DFT results

Compound	Space group	Case	Method	Remark	Vacancy-induced change in total magnetic moment [μB]
cubic perovskite KTaO<sub>3</sub>	-	V<sub>Ta</sub><sup>0</sup>	r2SCAN	-	1
Mg2ZnO3	Immm	neutral O vacancy	r2SCAN	-	0.00
AsTeSe	C2/m	V<sub>Te</sub><sup>0</sup>	r2SCAN+rVV10	-	0.00
TmCuAgIn	F-43m	V<sub>Cu</sub><sup>0</sup>	r2SCAN	4f moments left out	0.00
CdTeO<sub>4</sub>	Pbcn	V<sub>O</sub><sup>0</sup>	r2SCAN	-	0.00
FePd<sub>6</sub>	C2/m	V<sub>Fe</sub><sup>0</sup>	r2SCAN	-	-3.04
VBO<sub>4</sub>	I-4	Vac<sub>O</sub><sup>0</sup>	r2SCAN	-	2
BaAg<sub>2</sub>Mn(AsO<sub>4</sub>)<sub>2</sub>	P-3	V<sub>O</sub><sup>0</sup>	r2SCAN+rVV10	-	0.00
LaAgO<sub>2</sub>	R-3m	V<sub>O</sub><sup>0</sup>	r2SCAN	-	0.00
Ru<sub>4</sub>Ta<sub>5</sub>O<sub>18</sub>	P4<sub>2</sub>/mnm	V<sub>O</sub><sup>0</sup>	r2SCAN	-	0.00
Sr<sub>5</sub>Nb<sub>4</sub>O<sub>15</sub>	P-3c1	V<sub>O</sub><sup>0</sup>	HSE06	-	0.00
Pt<sub>2</sub>AlCrO<sub>8</sub>	Immm	V<sub>O</sub><sup>0</sup>	r2SCAN+U	-	-0.14